Simulation summary

| crystal | space group | theory | result |
|---|---|---|---|
| ZrAu3 | Pmmn | SevenNet-0 (machine-learned potential) | cell volume 150.7 Å³; number of formula units Z 2 |
| BaSrNb2O6 | P4/mmm | MACE-MPA-0 (machine-learned potential) | conventional cell volume 139.3 Å³; number of formula units Z 1 |